## Y₂Ag₂In (P4/mbm)
r2SCAN results
shear elastic modulus: 28.3 GPa
elastic modulus: 75.3 GPa
Poisson ratio: 0.33
theoretical density: 7.09 g/cm³
hydrostatic bulk modulus: 72.9 GPa
universal anisotropy factor AU: 0.83